Crystal, Space group, Theory, Volume of the unit cell (8 atoms) [Å³], Volume per atom [Å³]
GdNiP2, P4/nmm, PET-OMat-S (machine-learned potential), 134.1, 16.76